Computed values

Formula; Symmetry; Theory; Result
CsVO2(SO4); Pbcm; r²SCAN; "Cs 5p PDOS per atom integrated over occupied states 6.0; occupied Cs 5p band centre relative to the VBM -5.40 eV; V 3d PDOS per atom integrated over occupied states 2.9; occupied V 3d band centre relative to the VBM -3.38 eV; S 3p PDOS per atom integrated over occupied states 1.2; occupied S 3p band centre relative to the VBM -5.84 eV"
tetragonal EuNi₂Si₂N; I4/mmm, No. 139; r²SCAN; "Si 3p PDOS per atom integrated over occupied states 2.5; DOS-weighted average of E − EF over occupied Si 3p states -4.35 eV; N 2p PDOS per atom integrated over occupied states 4.3; DOS-weighted average of E − EF over occupied N 2p states -5.37 eV"
Ca2InGa; P4/mmm; r²SCAN; "In 5s PDOS per atom integrated over occupied states 1.5; DOS-weighted average of E − EF over occupied In 5s states -5.30 eV; In 5p PDOS per atom integrated over occupied states 2.7; DOS-weighted average of E − EF over occupied In 5p states -1.62 eV; Ga 4s PDOS per atom integrated over occupied states 1.6; DOS-weighted average of E − EF over occupied Ga 4s states -5.90 eV"
tetragonal Sc₂NiIn; P4/mmm, No. 123; r²SCAN; "Sc 3d PDOS per atom integrated over occupied states 1.9; DOS-weighted average of E − EF over occupied Sc 3d states -2.02 eV; Ni 3d PDOS per atom integrated over occupied states 8.9; DOS-weighted average of E − EF over occupied Ni 3d states -2.10 eV; In 5s PDOS per atom integrated over occupied states 1.2; DOS-weighted average of E − EF over occupied In 5s states -5.98 eV"